Calculated properties

MACE-MPA-0 (machine-learned potential) gives TiBi2FeO6 (titanium bismuth iron oxide) (space group No. 146) a unit cell volume (hexagonal axes) of 397.5 Å³ and a number of atoms in the cell of 30.

PET-MAD-S 1.6 (machine-learned potential) predicts that hexagonal CsCdBr3 has a volume of the conventional unit cell (Z = 2) of 350.8 Å³ and a volume per atom of 35.08 Å³.

GGA-PBEsol gives Zr2SiN4 (space group No. 122) a cell volume (28 atoms) of 349.1 Å³.

PET-OMat-S (machine-learned potential) predicts that BaTiTe2H2 (space group Pmm2) has a unit cell volume of 122.9 Å³, a number of formula units Z of 1 and a volume per atom of 20.48 Å³.

PET-OMat-S (machine-learned potential) predicts that Sc4Au2CuGa (space group R-3m) has a unit cell volume (hexagonal axes) of 457.3 Å³ and a number of atoms in the cell of 24.

r²SCAN predicts that Zn2Cd2SeS2Te (space group Cm) has a unit cell volume (16 atoms) of 406.8 Å³.

r²SCAN predicts that Pt2Ga2O7 (platinum gallium oxide) (space group No. 10) has a volume of the conventional unit cell (44 atoms) of 486.2 Å³ and a volume per atom of 11.05 Å³.

GGA-PBEsol predicts that Sb (space group Im-3m) has a unit cell volume of 51.70 Å³ and a number of atoms in the cell of 2.